Task: estimate the r²SCAN result for AuPt$_{4}$Pd in C2/m.
Answer: unit cell volume (72 atoms) 1122 Å³

Q: What does GGA-PBEsol give for BiCuBaAs in P4/nmm?
A: The unit-cell volume is 213.3 Å³ and the number of atoms in the cell is 8.

Q: What does r²SCAN+SOC give for ScY$_{2}$CdC in P4/mmm?
A: The unit cell volume (5 atoms) is 111.1 Å³.

Task: estimate the r²SCAN result for Ga$_{3}$Pd$_{2}$La in P6/mmm.
Answer: unit cell volume 110.0 Å³, number of atoms in the cell 6 and volume per atom 18.34 Å³

Task: estimate the r²SCAN result for Li2RaSe2 in I4/mmm.
Answer: volume of the conventional unit cell (Z = 2) 241.6 Å³

Q: What does WC give for Ga$_{2}$S$_{2}$Te in Immm?
A: The cell volume (Z = 2) is 229.2 Å³.

Task: estimate the MEAM (force field) result for CrFe2 in Fmmm (remark: not the ground state).
Answer: unit-cell volume (12 atoms) 141.6 Å³

Task: estimate the MACE-MPA-0 (machine-learned potential) result for CoCu2SiSe4 in I-42m (remark: not the ground state).
Answer: unit cell volume (16 atoms) 337.0 Å³

Q: What does r²SCAN give for LaPt4 in P6/mmm?
A: The volume of the conventional unit cell is 188.1 Å³ and the number of formula units Z is 2.

Task: estimate the r²SCAN result for PdAgTeO$_{6}$ in P$\bar{3}$1c.
Answer: cell volume V (Z = 2) 220.3 Å³

Q: What does r²SCAN give for HgCu$_{2}$GeS$_{3}$Te in Cm?
A: The volume of the unit cell is 350.7 Å³ and the number of atoms in the cell is 16.

Q: What does r²SCAN give for AlGa$_{7}$N$_{8}$ in Cm?
A: The unit cell volume is 360.0 Å³ and the number of formula units Z is 2.

Q: What does r²SCAN+D4 give for TeO$_{2}$F$_{2}$ in P2$_{1}$/c?
A: The unit cell volume is 125.3 Å³ and the number of formula units Z is 2.

Q: What does r²SCAN+rVV10 give for Os$_{2}$NaBr$_{8}$ in P$\bar{1}$?
A: The conventional cell volume (11 atoms) is 306.8 Å³ and the volume per atom is 27.89 Å³.

Task: estimate the SevenNet-l3i5 (machine-learned potential) result for NiCo$_{2}$RuSi$_{8}$ in P2/m.
Answer: unit cell volume (12 atoms) 161.4 Å³

Task: estimate the GGA-PBEsol result for NbNi2 in P6/mmm.
Answer: cell volume V (Z = 1) 37.93 Å³

Q: What does r²SCAN give for PdAu in R-3m?
A: The conventional cell volume (hexagonal axes) is 97.14 Å³ and the number of formula units Z is 3.

Q: What does GGA-PBEsol give for PbGeC$_{2}$ in P3m1?
A: The unit cell volume (Z = 2) is 119.4 Å³.

Q: What does r²SCAN give for CoSr$_{3}$C$_{3}$N$_{3}$ in P6$_{3}$/m?
A: The unit-cell volume (Z = 2) is 351.6 Å³.

Q: What does LDA give for zinc-blende InN?
A: The unit-cell volume (Z = 4) is 120.3 Å³.

Q: What does r²SCAN give for InTlF6 in P-3 (remark: doubtful: it relaxed to a cell whose proportions differ from the given one's by over 8%)?
A: The unit-cell volume is 361.1 Å³, the number of formula units Z is 3 and the volume per atom is 15.05 Å³.

Q: What does r²SCAN+U give for Ca2Fe9O13 in C2/m?
A: The cell volume (Z = 2) is 512.2 Å³.

Q: What does revPBE+D3 give for skutterudite Os$_{4}$LaSb$_{12}$?
A: The unit cell volume (Z = 2) is 795.9 Å³.

Task: estimate the MS-PBEl result for CdMnTe$_{2}$ in P$\bar{4}$m2.
Answer: cell volume (Z = 1) 135.2 Å³